First-principles data

Q: What does PBEsol+DMFT give for the magnesium iron germanide Mg$_2$Fe$_3$Ge in R$\bar{3}$m, No. 166?
A: The electronic specific heat coefficient C$_{el}$/T is 84.00 mJ/(mol K²).